Calculated properties

## ScYO3 (P2_1/m, #11)
PBEsol results
lowest zone-centre optic mode frequency (negative when imaginary): 134.8 cm^-1

## AgGeBi (P3m1, #156)
PBEsol results
DOS near E_F (about ±0.2 eV): 0.422 states/eV per atom
average v_F: 8.543 10⁵ m/s

## SnMnMg2O6 (R3, #146)
r²SCAN+U results
one-dimensional rms displacement of Mg atoms at 298 K: 0.068 Å
one-dimensional rms displacement of Mn atoms at 298 K: 0.051 Å
one-dimensional rms displacement of Sn atoms at 298 K: 0.053 Å
one-dimensional rms displacement of O atoms at 298 K: 0.067 Å

## bcc Na (111)/hexagonal TaS2 (0001)
r²SCAN+rVV10 results
work of separation (WoS): 1.60 J m⁻²
shortest interatomic distance across the interface: 2.62 Å
contact potential difference (CPD): -3.44 eV